According to HSE12s, Zr4Ti2VBi (Amm2, orthorhombic) has a calculated bandgap energy of 0.0 eV.
At the HISS level, SnGe4SiN8 (R3m) shows a calculated bandgap energy of 3.4 eV.
According to PBEsol+DMFT, half-Heusler TiNiSb has a calculated bandgap energy of 0.0 eV.
At the r²SCAN level, La3AlSn3 (C2/m, monoclinic) shows a calculated bandgap energy of 0.0 eV.
At the HISS+SOC level, La2NiAgZn (P21/m, monoclinic) shows a calculated bandgap energy of 0.0 eV.
According to HSE06, InAlMo2O8 (P-3m1, trigonal) ((0001) plane strained biaxially by +1%, remaining dimensions unchanged) has a calculated bandgap energy of 4.2 eV.
According to LDA, Ag2HgSnS2Se2 (Fmm2, orthorhombic) (biaxially strained by -2.4% in the (001) plane) has a calculated bandgap energy of 0.0 eV.
According to HSE06, C16H16I2O14Zn2 (C2, monoclinic) has a calculated bandgap energy of 4.2 eV.
According to HSE06, Sr4SnSi (R-3m, rhombohedral) has a calculated bandgap energy of 0.7 eV.
According to HSE06, SbP3O9 (Cc) has a calculated bandgap energy of 6.0 eV.
At the HSE06 level, CaAu4Sb2 (R-3m, rhombohedral) shows a calculated bandgap energy of 0.0 eV.
According to MS1, rocksalt VC has a calculated bandgap energy of 0.0 eV. In the lab, it shows a band gap of 0 eV (NaCl type, a metal, no gap).
At the HSE06 level, Ag2CdGeO4 (I-4, tetragonal) shows a calculated bandgap energy of 0.8 eV.
At the r²SCAN level, Y2ZrN3 (Immm, orthorhombic) shows a calculated bandgap energy of 0.0 eV.
According to B3LYP, AlP (Cmc21, orthorhombic) has a calculated bandgap energy of 3.2 eV. In experiments on AlP (F-43m), the band gap is 2.45 eV (300 K, indirect).
According to GW (G₀W₀@r²SCAN), Ag2CdZn3Ga2S8 (P1, triclinic) has a calculated bandgap energy of 2.9 eV.
According to GW (G₀W₀@r²SCAN), Sr2CdF6 (Cmce) has a calculated bandgap energy of 7.9 eV.
According to HSE06, LaAl3Ge3 (R-3) has a calculated bandgap energy of 0.0 eV.
According to HSE06, Co4PdPt3 (I4/mmm) (remark: doubtful: it relaxed to a cell whose proportions differ from the given one's by over 8%) has a calculated bandgap energy of 0.0 eV.
At the HSE06 level, Rb2CaF2I2 (I4/mmm, tetragonal) shows a calculated bandgap energy of 5.2 eV.
According to HSE06, CsNa2P (Pmmn, orthorhombic) has a calculated bandgap energy of 1.0 eV.
According to HSE06, RbK2CdBr5 (I4/mcm, tetragonal) has a calculated bandgap energy of 4.0 eV.
According to HSE06, Cu3Co4O7 (R3m, rhombohedral) has a calculated bandgap energy of 2.2 eV.
According to HSE06, CdAl2SiP4 (Pc, monoclinic) has a calculated bandgap energy of 2.1 eV.